Computed values

## LaCo2Cu (space group R-3m)
r²SCAN with spin–orbit coupling results
orbital contribution to the Co magnetic moment with spins oriented along the c axis: 0.069 μB
orbital contribution to the Cu magnetic moment with spins oriented along the c axis: -0.001 μB
orbital moment per Co atom (M ∥ a): 0.073 μB
orbital moment per Cu atom (M ∥ a): 0.005 μB

## K2Ac2PaTe6 (space group C2/m)
r²SCAN+rVV10 results
density of states effective mass for electrons: 5.6 mₑ
300 K effective density of conduction-band states N_C: 3.3e+20 cm⁻³
E(next same-spin CB) − E(lowest CB): 0.00 eV
spin splitting between the conduction band edges: 0.19 eV
valence band DOS mass: 15 mₑ
effective density of states at the valence band edge at 300 K: 1.5e+21 cm⁻³

## PZT 20/80 (space group Cmm2, no. 35), Ti-site Al (Al_Ti), 4e site (0, 0.1, 0.45)
HSE06 results
remark: further charges may be stable
(+/-) charge transition level above the VBM: 0.18 eV
(+/-) charge transition level below the CBM: 3.03 eV

## CaNb6Sn6 (space group P6/mmm, no. 191)
r2SCAN results
electronic density of states at the Fermi level N(E_F): 0.38 per eV per atom

## Fe2(SO4)3 (space group R-3)
r²SCAN+U results
magnetization M: 0.00 μB/atom

## La6In2CO (space group Fm-3m, no. 225), (111)-oriented surface, outermost layer O, subsurface La3In
r2SCAN results
vacuum work function: 3.25 eV

## CuGe2Te4 (space group P-42m, no. 111)
r²SCAN+rVV10 results
average partial charge on copper by Bader partitioning: 0.18 e
average partial charge on germanium by Bader partitioning: 0.38 e
average partial charge on tellurium by Bader partitioning: -0.23 e

## C14H12FNO2 (space group Pc, no. 7)
r²SCAN+rVV10 shifted to the HSE06 gap results
static refractive index n(0): 1.85
ε_inf: 3.44
RI at 589 nm: 1.95
birefringence in the long-wavelength limit: 0.595
Δn at 589 nm: 0.762
direct optical absorption onset E_onset at 1 μm⁻¹: 3.66 eV